We ran G₀W₀@r2SCAN on trigonal potassium magnesium rhodium fluoride (KMgRhF6) (P312, No. 149) and found that its calculated excess of the least direct gap over the band gap by G0W0, before the exciton is 0.02 eV. When hexagonal barium manganese selenide (Ba3MnSe5) (P63/m, No. 176) is calculated with r2SCAN+rVV10, the volume is 28.1 Å³ per atom. We ran r²SCAN on tetragonal Na11O4N (I4/m, No. 87) and found that its density is 2.47 g/cm³, its energy above competing phases is 121 meV/atom and its cohesive energy is 2.66 eV/atom. We ran r²SCAN on tetragonal intermetallic RbIn4 (I4/mmm, No. 139) and found that its energy of formation is -0.25 eV per atom.